DFT results

DFT (PBEsol) predicts that YTaN2 in R-3m has an orientation-averaged ρλ product of 9.983 10⁻¹⁶ Ω m², a ρλ perpendicular to the c-axis of 8.814 10⁻¹⁶ Ω m², a bulk resistivity × MFP, c direction of 13.59 10⁻¹⁶ Ω m², a Voigt-Reuss-Hill Poisson ratio ν_VRH of 0.254, a vL (polycrystal) of 6.647 km s⁻¹ and a transverse wave speed cT in a polycrystalline solid of 3.815 km s⁻¹.

DFT (PBEsol) gives ZnRh2Ge in P4/mmm an orientation-averaged ρλ product of 13.78 10⁻¹⁶ Ω m², a ρλ perpendicular to the c-axis of 11.76 10⁻¹⁶ Ω m², a bulk resistivity × MFP, c direction of 20.99 10⁻¹⁶ Ω m², a Voigt-Reuss-Hill Poisson ratio ν_VRH of 0.373, a vL (polycrystal) of 5.135 km s⁻¹ and a transverse wave speed cT in a polycrystalline solid of 2.309 km s⁻¹.